DFT results

r²SCAN predicts that RbBe2(BO3)F2 (space group R32, #155) has an electron Frohlich coupling of 3.40, an electron polaron binding of 195 meV, an electron polaron mass of 1.2 m_e, a hole Frohlich coupling of 9.82 and a mean longitudinal polar phonon of 54 meV.
r²SCAN+rVV10 predicts that PdSeICl (space group P-1) has a nearest neighbours (Pd–Se) of 2.40 Å, a nearest neighbours (Pd–Cl) of 2.42 Å and a nearest neighbours (Se–I) of 2.57 Å.
r²SCAN+U predicts that MnGaAm2O6 (space group P2_1/c, #14) has a formation energy of -2.71 eV/atom.
r²SCAN gives CaSiF6 (space group Fm-3m) a mean electron effective mass of 0.64 m_e.
r²SCAN predicts that TaW (space group Imma) has a states at the Fermi level per eV per atom of its element (Ta 5d) of 0.65 and a states at the Fermi level per eV per atom of its element (W 5d) of 0.47.
r²SCAN gives Ta4Mn2Si5 (space group Ibam) a formation energy of -0.50 eV/atom.
r²SCAN gives K2Na2CeO4 (space group C2/m, #12) (at 600 K) a frequency below which heat is carried (50%) of 50 cm-1 and a frequency below which heat is carried (90%) of 189 cm-1.
r²SCAN gives ordered Hf1.5Ti0.5Rh (space group P4mm, #99) an interband ε2 (3 eV) of 15 and an interband ε2 (5 eV) of 9.5.